DFT results

monoclinic Lu2O3 [C2/m] / DFT (PBE) / cell volume V: 398.7 Å³ / number of formula units Z: 6 / volume per atom: 13.29 Å³
KSr3BiO6 [C2/c] / r2SCAN meta-GGA / unit cell volume: 724.2 Å³ / number of atoms in the cell: 44
AlGa5Te6 [Cm] / DFT-LDA / cell volume: 699.6 Å³ / number of atoms in the cell: 24
Ar2K3F3 [Immm] / r²SCAN+rVV10 / unit cell volume: 372.6 Å³ / number of formula units Z: 2
alpha-quartz SiO2 [P3_121] / non-SCC DFTB (tight binding) / conventional cell volume (9 atoms): 110.7 Å³
La3CoO6 [Cmc2_1] / r²SCAN+U / unit cell volume: 632.8 Å³ / number of formula units Z: 4 / volume per atom: 15.82 Å³
OsAsTe [P2_1/c] / r2SCAN meta-GGA / unit cell volume (Z = 4): 241.2 Å³ / volume per atom: 20.10 Å³
Sc4CSe3 [Cmmm] / HSE06 hybrid DFT / conventional cell volume (Z = 2): 293.1 Å³ / volume per atom: 18.32 Å³
Ag4In3 [I4/mmm] / MACE-MPA-0 (machine-learned potential) / unit cell volume (Z = 2): 289.8 Å³
Mg2Cd4S5Se [P3m1] / DFT (PBE) / unit cell volume (12 atoms): 308.3 Å³ / volume per atom: 25.69 Å³
NiAg3 [Pm-3m] / DFT (PBEsol) / unit-cell volume (Z = 1): 60.19 Å³
LiPrGe [P-62m] / PET-OMat-S (machine-learned potential) / conventional cell volume: 207.5 Å³ / number of formula units Z: 3